Computed values

Task: estimate the r2SCAN meta-GGA result for Al as a dilute alloying solute in monoclinic FeCo6 (space group No. 12).
Answer: solution energy of Al relative to its pure element -0.84 eV, solution energy of Al referenced to its chemical potential at saturation 0.32 eV and misfit volume of Al 1.1 Å3